Calculated properties

In the lab, Na2O11Ta4 (R-3c) shows a = 6.209, c = 36.619 Å (natrotantite). When natrotantite (Na₂O₁₁Ta₄) is calculated with vdW-DF3-opt2, the lattice parameter a is 6.221 Å and the c-axis lattice parameter is 36.830 Å.
When K2HgTiO4 [Pnma] (temperature: 300) is calculated with Boltzmann equation in r²SCAN+rVV10, the average lattice thermal conductivity at 300 K (r2SCAN+rVV10) is 1.56 W m⁻¹ K⁻¹, the minimum principal component of κ_ph(300 K) from the BTE at the r²SCAN level is 0.75 W m⁻¹ K⁻¹, the κ_L anisotropy (max/min) at 300 K from the r²SCAN phonon BTE is 3.15, the r2SCAN BTE mode-averaged phonon linewidth normalized by frequency at 300 K is 4.42 % and the off-diagonal share of the lattice thermal conductivity at 300 K from r2SCAN Boltzmann transport is 27.33 %.
When CoMn₄O₈ [C2/m] is calculated with DFT-r2SCAN, the spontaneous magnetization is 0.25 T and the spin polarization at the Fermi level is 100 %.
We ran DFT-r2SCAN on Ca₂Ga₄Pd₃Sn [P4̄m2] and found that its plasma frequency is 5.20 eV, its root-mean-square Fermi velocity is 6.99 ×10⁵ m/s, its ρ·λ is 12.9 ×10⁻¹⁶ Ω m², its smallest principal plasma frequency is 3.06 eV, its highest plasma frequency ω_p in any direction is 5.99 eV and its ρλ product along the best axis is 9.66 ×10⁻¹⁶ Ω m².
When PdTe₄Y₅ [I4/m] is calculated with r²SCAN+rVV10, the net spin magnetic moment including spin–orbit interaction is 0.62 μB per formula unit.
We ran r²SCAN+rVV10 on MgO₄Sn₃ [Amm2] (+4.5% shear strain between [010] and [100]) (remark: without LO-TO splitting) and found that its highest phonon wavenumber at q = 0 (without LO–TO splitting) is 593 cm⁻¹.
We ran r²SCAN with HSE06 band edges on the Br self-interstitial in BBa₂BrO₃ [P3̄m1] (remark: further charges may be stable) and found that its unpaired electron number in the q = 0 state is 1 and its unpaired electron number in the q = -1 state is 0.00.
We ran DFT-PBEsol on NaK2Br3 [I4/mmm] and found that its ε_s is 9.9.
We ran r²SCAN, from the Fermi surface on Mo₂N [P6₃/mmc] and found that its directionally averaged Drude plasma energy is 5.09 eV.
We ran DFT-r2SCAN on CuPt₂ [P3̄m1] and found that its formation energy is -0.12 eV per atom.
We ran r²SCAN shifted to the HSE06 gap on Ca2AuP [P21/m] and found that its static index of refraction (electronic only) is 3.50, its high-frequency dielectric constant is 12.3, its refractive index n (λ = 589 nm) is 4.40, its long-wavelength birefringence is 0.065, its birefringence (λ = 589 nm) is 1.206 and its E_onset (direct absorption, α = 1/μm) is 1.38 eV.
We ran r²SCAN+rVV10 on LaNi₂Te₅Y [P1] and found that its volume per atom is 26.5 Å3/atom.
When Aurivillius-phase Bi₂CaO₉Ta₂ [Cmc2₁] is calculated with DFT-r2SCAN, the elastic constant C44 is 78.1 GPa, the elastic constant C55 is 50.5 GPa and the elastic constant C66 is 74.2 GPa.
When AuGa₃Sc₂ [P3m1] is calculated with HISS, the electronic density of states near the Fermi level (within about 0.2 eV) is 0.170 states/eV per atom.
We ran DFT-HSE06 on the P 2p3/2 core level of CuAl3P2Se2 [P-4m2] and found that its core-electron binding energy (CEBE) measured from the VB top is 128.12 eV.
When Ga₂SY₆ [P2₁/c] is calculated with DFT-r2SCAN, the minimum Y–S interatomic distance is 2.70 Å and the minimum Y–Ga interatomic distance is 2.96 Å.
When AuLaTe₂ [Pbcm] is calculated with r²SCAN+rVV10, the K/μ is 2.40, the speed of sound (longitudinal) is 3.03 km/s, the S-wave velocity V_S is 1.57 km/s, the average sound velocity is 1.75 km/s, the θ_Debye is 170 K and the minimum lattice thermal conductivity κ_min is 0.36 W m⁻¹ K⁻¹.
When I₆InO₁₈Rb₃ [P1̄] is calculated with DFT-r2SCAN, the elastic constant C45 is 4.6 GPa, the elastic constant C46 is 0.1 GPa and the elastic constant C56 is -1.0 GPa.
When As₂BaCu₄ [Cmmm] is calculated with DFT-r2SCAN, the bulk modulus B_0 is 69 GPa.
When Ba₁₂In₃O₄ [Im3̄] is calculated with r²SCAN+rVV10, the average partial charge on barium by Bader partitioning is 1.04 e, the average partial charge on indium by Bader partitioning is -2.17 e and the average partial charge on oxygen by Bader partitioning is -1.50 e.
When Fe₉NbTa₂ [R3̄m] is calculated with DFT-r2SCAN, the net spin moment is 1.47 μB/atom.
We ran DFT-r2SCAN on Ir₂PdTa [P4/mmm] and found that its CIELAB lightness L* is 82, its CIE 1976 a* coordinate is -2, its CIELAB b* is -3 and its C* value in CIELAB color space is 3.
We ran DFT-PBEsol on TaW₃ [Immm] (-1.5% biaxial strain in the (100) plane) and found that its volume per atom is 15.8 Å3/atom.
We ran DFT-r2SCAN on a neutral Ga interstitial in In6GaBi [P4/mmm] (32-atom cell) and found that its largest displacement magnitude among host-lattice atoms is 1.293 Å.
When SrGaS3 [P-1] is calculated with the learned potential PET-MAD, at its own relaxed structure and not DFT's, the mean atomic volume of the MLFF-optimized structure is 24.18 Å3/atom, the MLIP formation energy (MLIP-relaxed structures) is -1.381 eV per atom and the energy relative to competing phases from a machine-learning potential at its own optimized geometries is 83 meV per atom.
We ran r²SCAN+rVV10 shifted to the HSE06 gap on CeP₆Sr₃Th₂ [C2/m] and found that its static index of refraction (electronic only) is 3.33, its high-frequency dielectric constant is 11.1, its refractive index n (λ = 589 nm) is 2.94, its long-wavelength birefringence is 0.316, its birefringence (λ = 589 nm) is 0.010 and its E_onset (direct absorption, α = 1/μm) is 1.41 eV.
Experiment gives CuCl2·2H2O (Pmna) a density of 2.51 g/cm³ (eriochalcite, orthorhombic). When eriochalcite (CuCl₂·2H₂O) is calculated with r²SCAN+U+rVV10, the distance to the convex hull is 0.0 meV per atom and the ρ_calc is 2.66 g/cc.
We ran DFT-r2SCAN on FePt₃Ti [C2/c] and found that its worst-axis resistivity scaling figure of merit ρ_0 × λ is 22.5 ×10⁻¹⁶ Ω m² and its spin polarization of the current is -9 %.
When NaHSO₄·H₂O [Cc] is calculated with DFT-r2SCAN, the centre of the most intense infrared absorption band is 2993 cm⁻¹, the intensity of the strongest infrared line is 1982 km/mol, the sum of infrared (IR) band intensities is 7522 km/mol and the highest polar LO phonon frequency is 3632 cm⁻¹.
We ran Boltzmann equation in r²SCAN+U+rVV10 on CdCl2-type Cl₂Mn (temperature: 300) (remark: without scattering by spins) and found that its directionally averaged lattice thermal conductivity κ_lat at 300 K from r2SCAN+U with van der Waals corrections is 4.1 W m⁻¹ K⁻¹, its smallest principal value of the lattice thermal conductivity tensor at 300 K from the Boltzmann transport equation with r²SCAN+U is 1.09 W m⁻¹ K⁻¹ and its ratio of κ_ph along the most conductive direction to that along the least conductive (300 K, Boltzmann equation, r²SCAN+U) is 5.17.
When InNi₄Pt [P6̄m2] is calculated with DFT-PBEsol, the net spin moment is 0.13 μB/atom.
When the O self-interstitial in In₆O₁₂Te [R3̄] is calculated with r²SCAN with HSE06 band edges, the ZPL of the conduction-band-to-defect transition (initial charge state +1) is 1.65 eV, the Franck-Condon shift d_FC for capture of an electron by a center of charge +1 is 1.10 eV, the avg. phonon energy (e⁻ capture at q = +1) is 71 meV, the Huang–Rhys factor S (lower bound, electron capture, q = +1) is 15.6 and the classical barrier for nonradiative electron capture in the +1 charge state is 0.07 eV.